Within r2SCAN+rVV10, bcc W(110) on SiSe$_2$(110) is found to have a minimum atom–atom distance between film and substrate of 2.43 Å and an interface dipole barrier of 0.684 eV.
I-42d SiO2(110) on I4/mmm Sr2TiO4(110) was studied in r2SCAN+rVV10, where its minimum atom–atom distance between film and substrate equals 1.62 Å.
Within r2SCAN+rVV10, Fm-3m ThP(100) on I41/amd ScPO4(110) is found to have a minimum atom–atom distance between film and substrate of 2.51 Å and an interface dipole barrier of -0.74 eV.
Within r2SCAN+rVV10, V(110) on hexagonal GaN(11$\bar{2}$0), lattice match 2 is found to have a minimum atom–atom distance between film and substrate of 1.88 Å and an interface dipole barrier of 0.828 eV.